Simulation summary

monoclinic DyTiO3Cl [C2/m], conduction-band electrons; r²SCAN with spin–orbit coupling (remark: The electrons are so heavy that they may hop rather than move in bands, which the calculation assumes); Seebeck coefficient (1e+18 cm⁻³ doping, 300 K): -731 uV/K; Seebeck coefficient (1e+19 cm⁻³ doping, 300 K): -532 uV/K; Seebeck coefficient (1e+20 cm⁻³ doping, 300 K): -334 uV/K; Seebeck coefficient (1e+21 cm⁻³ doping, 300 K): -136 uV/K
triclinic CsS3 [P-1], positive charge carriers (holes); r²SCAN with spin–orbit coupling; Seebeck coefficient (1e+18 cm⁻³ doping, 300 K): 632 uV/K; Seebeck coefficient (1e+19 cm⁻³ doping, 300 K): 434 uV/K; Seebeck coefficient (1e+20 cm⁻³ doping, 300 K): 236 uV/K